tetragonal HgRb2O2 in I4/mmm, (001) slab, top layer Rb, then O by r2SCAN -> γ_surf 0.24 J/m²
monoclinic Gd3K3O5NH in Cm, (001) slab by r2SCAN (remark: may be polar) -> γ_surf 0.62 J/m²
orthorhombic AuPd4 in Immm, (015) slab by r2SCAN -> γ_surf 1.42 J/m²
trigonal ordered ZnTe0.8Se0.2 in P3m1, (11-20) slab by r²SCAN+rVV10 -> γ_surf 0.38 J/m²